According to r2SCAN, Ta3YO9 [#1] has a compression modulus of 166 GPa.
According to r²SCAN+rVV10, C13H9N5O2 [#2] has a compression modulus of 15 GPa.
According to r²SCAN+rVV10, La4N3 [#166] has a compression modulus of 73 GPa.
According to r2SCAN, LiCu2Si [Fm-3m] has a compression modulus of 117 GPa.
At the r²SCAN+rVV10 level, chalcopyrite AlGaP2 shows a compression modulus of 91 GPa.
At the PBEsol level, Ga4InAs4Sb [#44] shows a compression modulus of 62 GPa.
According to r²SCAN+rVV10, Al2BaSe4 [#66] has a compression modulus of 33 GPa.
According to r2SCAN, AlCrMn [#129] has a compression modulus of 210 GPa.